Calculated properties

[DFT (PBEsol)] MgLa2SiO6 (space group R-3), -1.2% biaxial strain in the (0001) plane: CBM effective mass = 0.80 m_0
[r2SCAN meta-GGA] Yb2MgS4 (space group Fd-3m): CBM effective mass = 8.60 m_0
[r2SCAN+U] Rb2KUBr6 (space group C2/m): CBM effective mass = 0.67 m_0
[r2SCAN meta-GGA] Na3Li2PuO6 (space group C2/m): CBM effective mass = 9.40 m_0
[r2SCAN meta-GGA] Ca10(PO4)6Se (space group P-3): CBM effective mass = 0.92 m_0
[r2SCAN+rVV10] Cs2SnSb2 (space group Ibam): CBM effective mass = 1.20 m_0
[r2SCAN+rVV10] TlScSe2 (space group P63/mmc): CBM effective mass = 1.00 m_0
[r2SCAN meta-GGA] Ba2Sr5B4S13 (space group C2/c): CBM effective mass = 4.00 m_0